First-principles data

According to r²SCAN+rVV10, FePd₂Cu (P4/mmm) (+0.75% uniaxial strain along [001]) has a volume of 13 Å³/atom.

According to DFT (PBEsol), GeSi₃ (P3m1) (-2.4% biaxial strain in the (0001) plane) has a volume of 20 Å³/atom.

At the PET-OMat-S (machine-learned potential) level, Pb3SeTe2 (P-3m1) shows a volume of 34 Å³/atom.

At the r2SCAN meta-GGA level, Ca₂AuZn₅ (Cmcm) shows a volume of 20 Å³/atom.

According to r²SCAN+D3(BJ)+SOC, Ti₃Mo₃Al₂ (Pmm2) has a volume of 15 Å³/atom.

At the vdW-DF2 level, In₄BPAs₄ (Imm2) shows a volume of 28 Å³/atom.

According to r2SCAN meta-GGA, NaBiCr₂O₈ (I-4m2) has a volume of 14 Å³/atom.

At the PET-MAD-S 1.6 (machine-learned potential) level, Mg₃ZnAg₂ (P4/mmm) shows a volume of 18 Å³/atom.